Simulation summary

AgPdLuMg (space group F$\bar{4}$3m, No. 216); SevenNet-0 (machine-learned potential); volume of the unit cell 313.1 Å³; number of atoms in the cell 16; volume per atom 19.57 Å³
LiAg4 (space group Immm); optPBE-vdW; volume of the unit cell (Z = 2) 174.8 Å³
AlGa$_4$PAs$_4$ (space group R3m, No. 160); r2SCAN; volume of the unit cell (hexagonal axes) 668.2 Å³; number of formula units Z 3
GeSiO$_4$ (space group P2, No. 3); SevenNet-0 (machine-learned potential); volume of the unit cell 250.1 Å³; number of formula units Z 3; volume per atom 13.89 Å³
Pt$_3$CuNi$_4$Co$_2$ (space group C2, No. 5); PET-OMat-S (machine-learned potential); volume of the unit cell (20 atoms) 250.0 Å³
Zn$_3$PbSe$_2$Te$_2$ (space group Cm, No. 8); HSE06; volume of the unit cell 461.4 Å³; number of atoms in the cell 16
Sn$_2$Cd$_2$As$_3$N (space group C2, No. 5); r2SCAN; volume of the unit cell 391.5 Å³; number of atoms in the cell 16; volume per atom 24.47 Å³
Ru$_2$LaP$_2$ (space group I4/mmm, No. 139); PET-OMat-S (machine-learned potential); volume of the unit cell (Z = 2) 178.0 Å³; volume per atom 17.80 Å³
Bi (space group C2/m, No. 12); LDA (remark: doubtful: this method may have relaxed the cell to another structure than the given one); volume of the unit cell (4 atoms) 127.3 Å³; volume per atom 31.82 Å³
CsSiO6I (space group P312); mBEEF; volume of the unit cell 144.2 Å³; number of formula units Z 1; volume per atom 16.02 Å³
InGa2As3 (space group Cmc21); r2SCAN; volume of the unit cell (Z = 4) 588.1 Å³
Sn$_3$Pd (space group Cmce, No. 64); r2SCAN; volume of the unit cell (Z = 8) 736.7 Å³
Sr2Ca2P2S (space group I4/mmm); HSE06; volume of the unit cell (Z = 2) 407.4 Å³
InKTe$_2$ (space group I4/mcm, No. 140); PBE; volume of the unit cell (Z = 4) 574.4 Å³
SrPd9Al2 (space group I41/amd); r2SCAN; volume of the unit cell (48 atoms) 795.8 Å³
NaLiTe (space group F-43m); AM05; volume of the unit cell (Z = 4) 340.2 Å³; volume per atom 28.35 Å³
Zr$_3$NbC$_2$N$_2$ (space group Cmmm, No. 65); PBEsol; volume of the unit cell 189.1 Å³; number of formula units Z 2
W$_3$Mo (space group Ama2, No. 40); EAM (force field); volume of the unit cell 265.9 Å³; number of formula units Z 4
kesterite SnFeAg$_2$S$_4$; r2SCAN; volume of the unit cell 367.2 Å³; number of atoms in the cell 16
Mg$_4$PI$_5$ (space group P2$_1$/m, No. 11); r2SCAN; volume of the unit cell (Z = 2) 638.6 Å³
SrAuSi3 (space group I4mm); PET-OMAD-S (machine-learned potential); volume of the unit cell 190.0 Å³; number of formula units Z 2; volume per atom 19.00 Å³
IrNi$_2$La (space group R$\bar{3}$m, No. 166); r2SCAN; volume of the unit cell (hexagonal axes) 220.0 Å³; number of formula units Z 3
AlScZnMgS$_5$ (space group P2$_1$/m, No. 11); optB86b-vdW; volume of the unit cell (18 atoms) 366.7 Å³
Sn$_5$Rh$_3$Y$_2$ (space group Cmc2$_1$, No. 36); r2SCAN+rVV10; volume of the unit cell (Z = 4) 830.4 Å³; volume per atom 20.76 Å³